At the PET-MAD-S 1.6+D3(BJ) (machine-learned potential) level, AlGaP2S6Se2 (P1, #1) shows a cell volume V of 276.9 Å³ and a number of formula units Z of 1.

At the HSE06 level, O5TiW (Cm, #8) shows a cell volume V (14 atoms) of 183.8 Å³.

According to r2SCAN+rVV10, Ir2S3Sb (P2_1, #4) has a conventional cell volume (Z = 2) of 204.6 Å³ and a volume per atom of 17.05 Å³.

At the PBEsol level, GeV (P2_13, #198) shows a conventional cell volume (8 atoms) of 111.6 Å³.

According to r2SCAN, Mg3SSe2 (P3m1, #156) has a volume of the unit cell of 300.6 Å³ and a number of formula units Z of 2.

According to HSE06, Cu2ZnSnSe2Te2 (Fmm2) has a unit-cell volume (32 atoms) of 837.2 Å³.

According to PET-MAD-S 1.6 (machine-learned potential), ordered Ge0.25Si0.75 (Fmm2, #42) has a unit cell volume (16 atoms) of 350.8 Å³ and a volume per atom of 21.93 Å³.

According to BLYP, MnSe2Zn (P3m1, #156) has a volume of the conventional unit cell (4 atoms) of 104.7 Å³.